Computed values

| compound | symmetry | system | method | result | experiment |
|---|---|---|---|---|---|
| La2IrZn3Ga4 | P-4m2, no. 115 | - | r²SCAN | stiffness coefficient c11 138 GPa; stiffness coefficient c12 46.8 GPa; stiffness coefficient c13 79.1 GPa; stiffness coefficient c33 129 GPa; stiffness coefficient c44 46.6 GPa; stiffness coefficient c66 38.4 GPa | - |
| C8H12CuN6O8 | P21/c, no. 14 | - | r2SCAN+rVV10 | effective mass of holes at an angle of 2° to [101] 12 m0; m_h* along b 41 m0 | - |
| calcium zirconium oxide | R-3, no. 148 | - | HSE06+BSE | ground-state direct-exciton binding energy 1.026 eV; excitation energy of the lowest-lying bright excitonic state 5.542 eV; index of refraction at 589 nm (excitons included) 2.051 | CaZrO3 (orthorhombic perovskite, Pnma): refractive index = 2.05 (at 589 nm, least principal value) |
| PbBiVO5 | P-1, no. 2 | - | r²SCAN | upper limit of the phonon spectrum 896 cm⁻¹; highest Γ-point LO phonon wavenumber 896 cm⁻¹; mean vibrational frequency 311 cm⁻¹; Debye temperature from the mean phonon frequency 597 K; maximum phonon gap width Δω_max 185 cm⁻¹; zero-point energy correction 57.9 meV per atom | - |
| Cs4Ru2OCl10 | Pbca, no. 61 | - | r2SCAN+rVV10 shifted to the HSE06 gap | calculated onset energy in excess of the band gap E_g 0.04 eV; direct absorption edge (α = 10 μm⁻¹) 1.97 eV; linear absorption coefficient (direct transitions, 589 nm) 96 per μm; limiting efficiency of a 0.5-micrometre-thick solar cell based on the direct absorption spectrum 22.5 % | - |
| Cs3AlO3 | P21/c | - | r²SCAN | rms vibrational amplitude of Cs in the a direction at 298 K 0.155 Å; root-mean-square displacement of cesium atoms along b at 298 K 0.165 Å; root mean square atomic displacement (Cs, ∥ c, 298 K) 0.153 Å; rms vibrational amplitude of Al in the a direction at 298 K 0.107 Å; root-mean-square displacement of aluminum atoms along b at 298 K 0.131 Å; root mean square atomic displacement (Al, ∥ c, 298 K) 0.110 Å | - |
| Cd2ZnS3 | Imm2 | In on Cd's site, in the growth that favours it most | r2SCAN with HSE06 band edges | energy of formation for net charge +1 with the electron chemical potential at the VBM -1.65 eV; energy of formation for net charge 0 with the electron chemical potential at the VBM 0.68 eV | - |
| Ti2SbP | P63/mmc, no. 194 | - | PBEsol + SOC | λ_ep 0.13; partial λ of the lowest three phonon branches relative to λ_tot 12 %; superconducting transition temperature 0.00 K; superconducting critical temperature T_c (anisotropic calculation) 0.00 K; γ (with electron-phonon mass enhancement) 3.2 mJ/(K² mol of formula units); DOS at E_F summed over both spin channels 0.30 per eV per atom | - |